Simulation summary

Cd₄ZnHgSe₅Te (space group Cm) by Stillinger-Weber (force field) -> unit-cell volume (24 atoms) 667.0 Å³, volume per atom 27.79 Å³
PtNiSi (space group P4/nmm) by r2SCAN meta-GGA -> unit-cell volume 75.82 Å³, number of atoms in the cell 6, volume per atom 12.64 Å³
Nb₂Mn₄Ga₃C₃ (space group Cmcm) by r2SCAN meta-GGA -> unit-cell volume 595.7 Å³, number of formula units Z 4, volume per atom 12.41 Å³
Cd₃SnSe₂Te₂ (space group Fmm2) by HSE06 hybrid DFT -> unit-cell volume 866.8 Å³, number of atoms in the cell 32
Mn₆GaGe (space group P4/mmm) by r2SCAN meta-GGA (remark: not the ground state; doubtful: it relaxed to a cell whose proportions differ from the given one's by over 8%) -> unit-cell volume (8 atoms) 110.8 Å³
WHfSe2Te2 (space group P-6m2) by PBE+D3(BJ) -> unit-cell volume (6 atoms) 137.0 Å³
MnPd7As2 (space group I4/mmm) by r2SCAN meta-GGA -> unit-cell volume (Z = 2) 319.6 Å³
Mn (space group Fm-3m) by MEAM (force field) -> unit-cell volume (4 atoms) 50.07 Å³
Sc2InAlN4 (space group R-3m) by GGA-PBEsol -> unit-cell volume (hexagonal axes, 24 atoms) 260.0 Å³, volume per atom 10.83 Å³
TlCeSiS4 (space group P-1) by r2SCAN+rVV10 -> unit-cell volume (Z = 2) 350.4 Å³
GaBN₂ (space group P3m1) by rev-vdW-DF2 -> unit-cell volume 51.75 Å³, number of formula units Z 1, volume per atom 12.94 Å³
Ba₂Zn₄Si₃Ge (space group Amm2) by r2SCAN meta-GGA -> unit-cell volume 414.0 Å³, number of formula units Z 2